DFT results

r2SCAN+U gives monoclinic LiFeSe2O8 (space group C2/m) a magnetization M of 0.00 μB/atom.

DFT-HSE06 predicts that Co4PtNi (space group P-6m2) has a magnetization M of 1.62 μB/atom.

DFT-r2SCAN gives SrCa2P2 (space group P-3m1) a magnetization M of 0.00 μB/atom.

DFT-r2SCAN predicts that tetragonal GaFeO4 (space group I41md) (-1.6% (001) biaxial strain) has a magnetization M of 0.00 μB/atom.

DFT-r2SCAN predicts that tetragonal ZrHf2C2N (space group P4/nmm) has a magnetization M of 0.00 μB/atom.

DFT-r2SCAN gives rhombohedral Sn2Ti5 (space group R-3m) a magnetization M of 0.00 μB/atom.

r2SCAN+rVV10 gives monoclinic Pu2CeCs3Te6 (space group C2/m) a magnetization M of 0.92 μB/atom.

DFT-r2SCAN predicts that cubic Mn2VHf (space group Fm-3m) has a magnetization M of 0.68 μB/atom.

DFT-r2SCAN gives tetragonal AlNi12Si3 (space group P4/mmm) a magnetization M of 0.10 μB/atom.

DFT-r2SCAN gives monoclinic HfY2CaSe6 (space group P21/c) a magnetization M of 0.00 μB/atom.

DFT-r2SCAN predicts that orthorhombic Ni5Sc6 (space group Immm) has a magnetization M of 0.00 μB/atom.

DFT-r2SCAN predicts that Cr3Ni2Rh3 (space group Immm) has a magnetization M of 0.00 μB/atom.

r2SCAN+U predicts that rhombohedral CoNiAc2O6 (space group R-3) has a magnetization M of 0.30 μB/atom.

DFT-r2SCAN predicts that monoclinic Rh2Ru2Ni (space group C2/c) has a magnetization M of 0.20 μB/atom.

DFT-r2SCAN predicts that triclinic Mo2SnBa2N4 (space group P1) has a magnetization M of 0.00 μB/atom.

optB88-vdW predicts that Fe4GaZn (space group P-1) has a magnetization M of 1.47 μB/atom.

DFT (LDA) gives trigonal chromium heminitride (space group P-31m) a magnetization M of 0.00 μB/atom.

r2SCAN+rVV10 gives hexagonal Sn3In3Zr10 (space group P-62m) a magnetization M of 0.00 μB/atom.

DFT-HSE06 gives rhombohedral Pd3V (space group R-3m) a magnetization M of 0.47 μB/atom.

DFT-r2SCAN predicts that tetragonal CrV2B2 (space group P4/mbm) has a magnetization M of 0.03 μB/atom.

DFT-HSE06 gives monoclinic Er2C2Te (space group C2/c) (remark: 4f moments left out) a magnetization M of 0.00 μB/atom.

HSEsol gives hexagonal W2K3Br9 (space group P63/m) a magnetization M of 0.00 μB/atom.

r2SCAN+rVV10 predicts that CsCdSb (space group P4/nmm) has a magnetization M of 0.00 μB/atom.

DFT-PBEsol gives tetragonal Mn12La (space group I4/mmm) (remark: doubtful) a magnetization M of 0.23 μB/atom.

DFT (LDA) gives tetragonal TiHf3PoTe (space group P4mm) a magnetization M of 0.00 μB/atom.

DFT-r2SCAN gives tetragonal Cu2NbZr3 (space group P4/mmm) a magnetization M of 0.00 μB/atom.

r2SCAN+rVV10 gives monoclinic U2CeK3S6 (space group C2/m) a magnetization M of 0.58 μB/atom.

DFT-r2SCAN gives tetragonal FeV4Te4 (space group I4/m) a magnetization M of 0.22 μB/atom.

DFT-r2SCAN predicts that hexagonal TaCu3O4 (space group P-62m) has a magnetization M of 0.00 μB/atom.

DFT-r2SCAN gives ZrNi2Si3 (space group I4/mmm) a magnetization M of 0.00 μB/atom.

DFT-r2SCAN predicts that tetragonal Ni4Ru3Co (space group P4/mmm) (at the lattice parameters of CoPt3Ni4) has a magnetization M of 0.73 μB/atom.

DFT-r2SCAN predicts that AlHf3N2 (space group P63/mmc) has a magnetization M of 0.00 μB/atom.